Q: What does r2SCAN shifted to the HSE06 gap give for RbTlMgF4 [I4mm]?
A: The zero-frequency electronic refractive index is 1.65, the high-frequency dielectric constant is 2.71, the refractive index n (λ = 589 nm) is 1.67, the long-wavelength birefringence is 0.025, the birefringence (λ = 589 nm) is 0.031 and the reciprocal dispersive power is 37.

Task: estimate the r2SCAN+rVV10 result for γ-GaSe [R3m] (at 300 K).
Answer: wavenumber below which vibrational modes carry 50% of the heat current 53 cm^-1 and wavenumber below which vibrational modes carry 90% of the heat current 103 cm^-1

Task: estimate the SevenNet-l3i5 (machine-learned potential) result for AgK5O2S [P4/mmm] (at the lattice parameters of K5AuO2S).
Answer: lowest optical phonon frequency at Γ (imaginary shown as negative) 27.91 cm^-1

Task: estimate the r2SCAN+rVV10 result for rock-salt EuSe [Fm-3m].
Answer: ε″ (interband, 0.5 eV) 12, ε″ (interband, 0.75 eV) 11, ε″ (interband, 1 eV) 6.8, ε″ (interband, 1.25 eV) 4.8, ε″ (interband, 1.5 eV) 3.7 and ε″ (interband, 2 eV) 2.1

Q: What does optB88-vdW give for Ca3Mg4Ge4 [C2/m]?
A: The D(E) averaged from about 0.4 eV below to about 0.4 eV above E_F is 0.157 states/eV per atom.

Task: estimate the r2SCAN+rVV10 result for CCl2LuSc [P3m1].
Answer: electron effective mass 0.54 m0

Task: estimate the DFT (r2SCAN) result for H5Rb3Zn [I4/mcm].
Answer: distance to the convex hull 0.0 meV per atom, atomisation energy per atom 2.02 eV atom⁻¹ and crystallographic density D_x 3.05 g/cm³

Q: What does DFT (r2SCAN) give for O3-type NaCrS2 [R-3m]?
A: The one-dimensional rms displacement of Na atoms at 0 K is 0.068 Å, the one-dimensional rms displacement of Cr atoms at 0 K is 0.041 Å and the one-dimensional rms displacement of S atoms at 0 K is 0.049 Å.

Task: estimate the DFT (r2SCAN) result for MoO6Sb2 [P-1].
Answer: Pugh ratio (K/G) 1.44, speed of sound (longitudinal) 4.05 km s⁻¹, transverse elastic wave velocity v_t 2.43 km s⁻¹, average elastic wave velocity v_m 2.69 km s⁻¹, Debye temperature 329 K and minimal lattice thermal conductivity (k_min) 0.84 W/(m K)

Task: estimate the DFT (LDA) result for C2SiTi [P3m1] (uniaxial strain ∥ [0001]: -3%, transverse dimensions constant).
Answer: calculated bandgap 1.0 eV

Q: What does PBE0-1/3 give for BaO9Sr2Ti3 [P4/mmm] (at the lattice parameters of BaSr2Hf3O9)?
A: The calculated smallest valence-to-conduction band gap at the same k-point is 4.614 eV.

Q: What does DFT (r2SCAN) give for CuPd2Te2 [Ibam]?
A: The free-carrier plasma energy without interband screening is 4.42 eV, the minimum unscreened ħω_p over polarizations is 3.57 eV, the energy of the lowest-lying plasmon is 16.42 eV, the negative of the ratio of the real to the imaginary part of the permittivity at 633 nm is 0.47, the solar absorptance of an opaque sample is 38 % and the daylight transmittance of a 10 nm film is 42 %.

Task: estimate the DFT (r2SCAN) result for K4NaO12U3 [Im-3m].
Answer: avg. Bader vol. (K) 19.2 Å3, avg. Bader vol. (Na) 8.6 Å3, avg. Bader vol. (U) 14.1 Å3 and avg. Bader vol. (O) 16.2 Å3

Q: What does DFT (PBEsol) give for Ca4SSe7Si2 [Pm] (+1.6% (100) biaxial strain, out-of-plane dimension fixed)?
A: The lowest optical phonon frequency at Γ (imaginary shown as negative) is 18.86 cm^-1, the relative permittivity ε_r (electronic contribution, averaged over directions) is 6.136 and the orientationally averaged refractive index in the long-wavelength limit is 2.477.

Task: estimate the r2SCAN+rVV10 result for NiPdS4 [C2/c] (at 300 K).
Answer: v_median of heat carriers along the axis of smallest κ 1.5 km s⁻¹ and median τ of heat-carrying phonons along the direction of lowest κ 28 ps

Q: What does DFT (PBEsol) give for Ba2BiNbO6 [C2/m] (-0.8% [001] uniaxial strain)?
A: The mean atomic volume is 15 Å3/atom.

Q: What does DFT (r2SCAN) give for Cr2Na3Se6U [C2/m]?
A: The formation energy is -1.3 eV atom⁻¹.

Q: What does DFT (r2SCAN) give for Co2Si2Y [I4/mmm]?
A: The rms Fermi velocity is 4.68 10⁵ m/s.

Task: estimate the DFT (r2SCAN) result for Cu3LaY2 [P4/mmm] (remark: metallic, and in good metals electrons carry most of the heat).
Answer: Pugh ratio (K/G) 2.28, speed of sound (longitudinal) 4.10 km s⁻¹, transverse elastic wave velocity v_t 2.15 km s⁻¹, average elastic wave velocity v_m 2.41 km s⁻¹, Debye temperature 257 K and minimal lattice thermal conductivity (k_min) 0.60 W/(m K)

Task: estimate the DFT (r2SCAN) result for Fe2Ga5Hf4 [P2/m].
Answer: mean atomic volume 17 Å3/atom

Q: What does DFT (r2SCAN) give for CoPd3Zn4 [P4/mmm]?
A: The mean atomic volume is 14 Å3/atom.

Task: estimate the r2SCAN+rVV10 result for F2NiPt [R-3m].
Answer: magnitude of m_s(Ni) with SOC 1.67 μB, magnitude of m_s(Pt) with SOC 0.40 μB and total spin mag. moment incl. SO coupling 2.40 μB per formula unit

Task: estimate the r2SCAN with spin–orbit coupling result for negative charge carriers (e⁻) in wurtz-stannite AgCd2GaSe4.
Answer: maximum power factor divided by relaxation time at 300 K 1.2 ×10¹⁰ W/(m K² s), maximum power factor divided by relaxation time at 600 K 3.4 ×10¹⁰ W/(m K² s) and maximum power factor divided by relaxation time at 900 K 6.2 ×10¹⁰ W/(m K² s)

Q: What does DFT (r2SCAN) give for Ba2NiPdZn6 [Fm-3m]?
A: The ε_1 at 633 nm is 12 and the optical dielectric constant (imaginary part, 633 nm) is 13.

Task: estimate the r2SCAN with HSE06 band edges result for Sn on Sr's site in SrSnO3 [Imma] (remark: further charges may be stable; The perfect crystal gains by a distortion that a defect or a carrier set off in another calculation, so it is probably unstable at 0 K, and these numbers are for the undistorted form).
Answer: (2+/0) defect level above the top of the valence band 2.40 eV and (2+/0) defect level below the bottom of the conduction band 1.07 eV

Task: estimate the r2SCAN with HSE06 band edges result for a strontium monovacancy (V(Sr)) in Ca5S6Sr [C2/m] (at the allowed chemical potentials that minimize its formation energy).
Answer: formation energy (E_F = E_g/2) 1.04 eV

Task: estimate the r2SCAN+rVV10 result for KCr5Te8 [C2/m].
Answer: magnetic moment 1.1 μB per atom

Q: What does r2SCAN with HSE06 band edges give for a native aluminum interstitial (Al(i)) in Al2Ba3F12 [Pnnm] (at the allowed chemical potentials that minimize its formation energy)?
A: The defect formation energy at the valence band maximum (q = -3) is 29.58 eV.

Q: What does DFT (r2SCAN) give for FeRh2Sb [I4/mmm]?
A: The lowest optical phonon frequency at Γ (imaginary shown as negative) is 106.1 cm^-1.

Task: estimate the r2SCAN+rVV10 result for a P6_3mc AlN(10-10)/Fm-3m Cu(100) junction (remark: this method missed its lab check).
Answer: static ε_zz of the film (z along the normal) 7.89

Task: estimate the hybrid DFT (HSE06) result for Cs3Pr2Se6Y [C2/m] (remark: 4f levels left out).
Answer: calculated minimum direct energy gap 2.96 eV

Task: estimate the hybrid DFT (HSE06) result for tetragonal SiS2 [I-42d] (at 1.5 GPa).
Answer: volume strain ε_V -4.953 %